Co₂LaF₈ (I-42m) / r2SCAN / net magnetization 0.64 μB/atom
SnTiS₄ (P2/m), 2D sheet, number of layers: 2 / PBE+D3(BJ) / cleavage energy E_cl 0.43 J m⁻²